- ZnTcF<sub>6</sub> (space group P-31c, trigonal): r²SCAN m* of holes parallel to the (001) plane 30 m_0
- K<sub>2</sub>TiP<sub>2</sub> (space group Ibam, orthorhombic): r2SCAN+rVV10 hole eff. mass (c direction) 0.20 m_0, m*<sub>h</sub>,b 2.1 m_0, hole effective mass along the a axis 10 m_0
- cesium dimolybdate (space group C2/m, monoclinic): r2SCAN+rVV10 m*<sub>h</sub>,b 1.7 m_0, hole effective mass at 2° from [10−1] 12 m_0, hole effective mass at 20° from [101] 27 m_0
- Bi<sub>4</sub>NbO<sub>8</sub>Br (space group Pbcn, orthorhombic): r²SCAN hole effective mass along the a axis 4.1 m_0, m*<sub>h</sub>,b 4.3 m_0, hole eff. mass (c direction) 6.4 m_0
- Rb<sub>5</sub>NaAs<sub>2</sub> (space group P6<sub>3</sub>/mmc, hexagonal): r2SCAN+rVV10 m* of holes parallel to the (001) plane 4.4 m_0, hole eff. mass (c direction) 3.0 m_0
- CsNa<sub>3</sub>TiO<sub>4</sub> (space group P-1, triclinic): r²SCAN hole effective mass at 15° from [101] 8.6 m_0, hole effective mass at 17° from [11−1] 12 m_0, hole effective mass at 19° from [1−10] 40 m_0
- Ba5Cu2S6 (space group Pbam): r2SCAN+rVV10 hole eff. mass (c direction) 1.7 m_0, hole effective mass along the a axis 2.4 m_0, m*<sub>h</sub>,b 5.2 m_0
- Ti3Pt4Sb4 (space group I-42m): r²SCAN m* of holes parallel to the (001) plane 0.56 m_0, hole eff. mass (c direction) 6.8 m_0
- lanthanum oxynitrate (space group Pmmn, orthorhombic): r²SCAN m*<sub>h</sub>,b 0.87 m_0, hole eff. mass (c direction) 9.8 m_0, hole effective mass along the a axis 11 m_0
- Sn<sub>2</sub>SeS<sub>3</sub> (space group P-1, triclinic): r2SCAN+rVV10 hole eff. mass (19° from a) 1.3 m_0, hole effective mass at 13° from [1−10] 1.8 m_0, m<sub>h</sub> at 4° to the (001) plane normal 1.9 m_0
- GaVMo₃S₈ (space group #160): r²SCAN m* of holes parallel to the (001) plane 2.2 m_0, hole eff. mass (c direction) 16 m_0
- BaB<sub>2</sub>S<sub>3</sub>O<sub>13</sub> (space group Pnma, orthorhombic): r²SCAN hole eff. mass (c direction) 2.2 m_0
- lutetium bromide (space group C2/m, monoclinic): r2SCAN+rVV10 m<sub>h</sub> at 3° to the (001) plane normal 0.71 m_0, hole eff. mass (3° from a) 3.0 m_0, m*<sub>h</sub>,b 6.1 m_0
- ErBiI6 (space group C2): r2SCAN+rVV10 hole effective mass perpendicular to the bc plane 1.1 m_0, hole eff. mass (c direction) 1.7 m_0, m*<sub>h</sub>,b 2.1 m_0
- BaMgZnS<sub>3</sub> (space group Cmcm, orthorhombic): r²SCAN hole eff. mass (c direction) 0.50 m_0, hole effective mass along the a axis 1.5 m_0, m*<sub>h</sub>,b 2.3 m_0
- InTaOBr<sub>2</sub>Cl<sub>2</sub> (space group C2, monoclinic): r2SCAN+rVV10 hole eff. mass (c direction) 0.35 m_0, m*<sub>h</sub>,b 4.8 m_0, hole effective mass perpendicular to the bc plane 18 m_0